Simulation summary

compound; symmetry; theory; remark; mean distance from Al to its 6 nearest neighbours [Å]; mean distance from Ga to its 6 nearest neighbours [Å]
YMn₃Al₂Ga₂O₁₂; C2/m; HSE; not the ground state; 1.905; 1.959